Crystal & Symmetry & Theory & Unit cell volume [Å³] & Number of formula units Z & Volume per atom [Å³] \\
\hline
CuRu2W & Fm-3m & DFT-PBEsol & 217.2 & 4 & 13.57 \\